Simulation summary

| Formula | Symmetry | Case | Method | Remark | Result |
|---|---|---|---|---|---|
| C7H4BrNO | P21, #4 | under an applied pressure of 4 GPa | r2SCAN0 | - | calculated bandgap 4.2 eV |
| Sr2Ir3ZnGe4 | P-4m2 | - | DFT-r2SCAN | - | resistivity × MFP, worst axis 36.2 ×10⁻¹⁶ Ω m² |
| Gd2S3-type yttrium(III) oxide | - | substitutional C on the O site (C_O), on the 4c site with fractional coordinates (0.13, 0.25, 0.78) | DFT-HSE06 | further charges may be stable | trap level Et − Ev (-/2-) 3.41 eV; trap depth Ec − Et (-/2-) 0.87 eV |
| GdRe4Si2 | Pnnm, #58 | - | DFT-r2SCAN | - | Fermi-level DOS projected onto Gd 5d orbitals (per eV per Gd atom) 0.33; Fermi-level DOS projected onto Gd 4f orbitals (per eV per Gd atom) 0.021; Fermi-level DOS projected onto Re 5d orbitals (per eV per Re atom) 0.44; Fermi-level DOS projected onto Si 3p orbitals (per eV per Si atom) 0.095 |
| Te3Zr2(0001) surface | R-3, #148 | half a layer of Zr termination above 3 Te | r2SCAN+rVV10 | - | shift of the outer Zr atoms toward the vacuum, relative to the slab midplane -0.43 Å |
| MgCuAs | P4/nmm | Li on Mg's site | r2SCAN with HSE06 band edges | Its formation energy is below zero at every Fermi level, so either the crystal takes up this defect in bulk, or a competing phase that would limit it isn't listed | trap level Et − Ev (0/-) 0.01 eV; trap depth Ec − Et (0/-) 0.22 eV |
| Sr3ZnTa2O9 (strontium zinc tantalate) | P-3m1, #164 | (0001) surface plane, half a layer of Zn termination above Sr, from the bulk band edges | DFT-HSE06 | - | CBM depth below vacuum 0.6 eV |
| Yb2Cu(BO3)2 | C2/m | - | DFT-r2SCAN | - | intraband plasma frequency 0.55 eV; root-mean-square Fermi velocity 0.28 ×10⁵ m/s; ρλ 60.0 ×10⁻¹⁶ Ω m²; lowest free-carrier plasma energy 0.31 eV; max. plasma freq. 0.79 eV; ρλ along the most favorable axis 36.1 ×10⁻¹⁶ Ω m² |
| HgSe5Sn4 | R-3m, #166 | - | rMS-RPBEl | doubtful: it includes the strain energy of another functional's geometry | formation energy from the elements -0.3 eV atom⁻¹ |
| Fe6GaGe | P4/mmm, #123 | - | DFT-PBEsol | - | minority-spin electron-phonon coupling constant λ 0.36; minority-spin transport electron-phonon coupling constant 0.37 |
| ErNi10Si2 | P4/nmm, #129 | - | DFT-r2SCAN | - | formation energy from the elements -0.4 eV atom⁻¹ |
| MgRh2Sb | I4/mmm, #139 | - | DFT-r2SCAN | - | shortest Mg–Rh bond length 2.74 Å; shortest Rh–Sb bond length 2.74 Å |
| V3Ni4 | I4/mmm | - | DFT-r2SCAN | - | atomic volume 11 Å3/atom |
| Cr2Zr | Cmcm, #63 | - | DFT-r2SCAN | - | intraband plasma frequency 2.22 eV; root-mean-square Fermi velocity 2.12 ×10⁵ m/s; ρλ 22.5 ×10⁻¹⁶ Ω m²; lowest free-carrier plasma energy 2.10 eV; max. plasma freq. 2.39 eV; ρλ along the most favorable axis 19.5 ×10⁻¹⁶ Ω m² |
| Rb2PdF6 | Fm-3m | (111) surface, 4.9 Å film | BEEF-vdW | - | valence band maximum below the vacuum level 7.2 eV |
| bixbyite indium sesquioxide | Ia-3, #206 | diffusion of O-site F via O vacancies, q=+1 | DFT-HSE06 | r2SCAN's barrier changed by -0.48 eV from the smaller supercell to the larger, so it may not be converged in the cell's size; The final single points moved r2SCAN's barrier by +0.17 eV, so it depends on the k-points, or on which electronic state a run finds; At the lowest form or the saddle a carrier is only weakly bound, and spreads over much of the supercell | Em (3D) 1.43 eV; highest saddle-point energy for solute jumps 1.12 eV |
| paraelectric antimony sulfide iodide | - | - | optB86b-vdW | - | bulk modulus K 21 GPa |
| FrAuSe | Cmcm | - | r2SCAN+D3(BJ)-ATM | - | static εr 7 |
| Fe4PtRh | Cmmm, #65 | - | DFT-r2SCAN | - | net magnetic moment μ 2.3 μ_B/atom |
| AgHf2O8Te | Cmmm, #65 | - | DFT-r2SCAN | - | formation energy from the elements -2.2 eV atom⁻¹ |
| cubic inverse perovskite Ca3GeO | - | native O interstitial (O_i), optimal growth conditions for forming the defect | r2SCAN with HSE06 band edges | further charges may be stable | formation energy in the 0 charge state with the Fermi level at the valence band maximum 2.18 eV; formation energy in the -1 charge state with the Fermi level at the valence band maximum 2.91 eV; formation energy in the -2 charge state with the Fermi level at the valence band maximum 3.92 eV |
| Ba3TiSe5 | I4/mcm | - | DFT-r2SCAN | - | atomic volume 31 Å3/atom |
| At3Ga2 | I41/amd, #141 | -0.75% (110) biaxial strain | PET-MAD-S 1.6 (machine-learned potential) | - | minimum optical phonon frequency ω_min at the Γ point (imaginary modes negative) -37.55 cm⁻¹ |
| AuCs2O4Pd(010) surface | Amm2, #38 | 5.2 Å thin film | r2SCAN+D3(BJ) | - | γ_surf 0.2 J m⁻² |